Simulation summary

intermetallic Pt2Al in Pmma
functional: MEAM (force field)
unit cell volume (Z = 8): 346.5 Å³
volume per atom: 14.44 Å³

yttrium molybdenum nitride YMoN3 in Cmcm
functional: r²SCAN
unit-cell volume: 270.8 Å³
number of formula units Z: 4
volume per atom: 13.54 Å³